Calculated properties

Task: estimate the r²SCAN result for NaCsTeOF₆ (Cmc2₁).
Answer: volume of the conventional unit cell 669.6 Å³ and number of formula units Z 4

Task: estimate the GGA-PBEsol result for SrAl4 (I4/mmm).
Answer: volume of the conventional unit cell 218.6 Å³ and number of formula units Z 2

Task: estimate the LDA result for Al₂PdLi (Fm3̄m).
Answer: volume of the conventional unit cell 215.9 Å³ and number of atoms in the cell 16

Q: What does PET-MAD-S 1.6+D3(BJ) (machine-learned potential) give for ScSiSe₃ (R3̄)?
A: The volume of the conventional unit cell (hexagonal axes, Z = 6) is 725.3 Å³.

Q: What does r2SCAN+D3(BJ)-ATM give for MgPd6In (P4/mmm)?
A: The volume of the conventional unit cell is 123.5 Å³ and the number of formula units Z is 1.

Task: estimate the LDA result for PbCO₃ (Pmmn).
Answer: volume of the conventional unit cell (Z = 2) 115.5 Å³ and volume per atom 11.55 Å³

Task: estimate the r2SCAN+rVV10 result for Te₃Se (Cmmm).
Answer: volume of the conventional unit cell (Z = 2) 234.2 Å³

Q: What does vdW-DF give for gamma-AlH₃?
A: The volume of the conventional unit cell is 243.6 Å³ and the number of atoms in the cell is 24.